DFT results

Formula & Space group & Theory & Result \\
\hline
orthorhombic iron silicide (Fe$_{5}$Si$_{3}$) & Cmmm & revTPSS & unit cell volume (16 atoms) 164.6 Å³; volume per atom 10.29 Å³ \\
rhombohedral Ba-Ag-Zn compound BaAgZn$_{2}$ & R$\bar{3}$m & PBEsol & unit cell volume (hexagonal axes, Z = 3) 296.4 Å³; volume per atom 24.70 Å³ \\
orthorhombic Zn$_{3}$BeSe$_{2}$S$_{2}$ & Cmm2 & r2SCAN & unit cell volume (16 atoms) 314.8 Å³; volume per atom 19.68 Å³ \\
hexagonal PbV$_{4}$C$_{2}$As & P$\bar{6}$m2 & r²SCAN-L & unit cell volume 104.7 Å³; number of formula units Z 1 \\
tetragonal potassium nickel hydride (K$_{2}$NiH$_{4}$) & I4/mmm & r2SCAN & unit cell volume (14 atoms) 240.2 Å³; volume per atom 17.16 Å³ \\
tetragonal Ta-Pt compound TaPt & P4/nmm & r2SCAN & unit cell volume 66.81 Å³; number of atoms in the cell 4 \\
orthorhombic GaCuSTe & I2$_{1}$2$_{1}$2$_{1}$ & r2SCAN & unit cell volume (16 atoms) 364.0 Å³ \\
TiV2O4 & P-1 & r²SCAN+U+rVV10 & unit cell volume 73.99 Å³; number of formula units Z 1; volume per atom 10.57 Å³ \\